Compound & Space group & Functional & Shear modulus [GPa] & Elastic modulus [GPa] \\
\hline
cubic NaB$_{6}$ (sodium boride) & Pm$\bar{3}$m & DFT (PBEsol) & 79 & 200 \\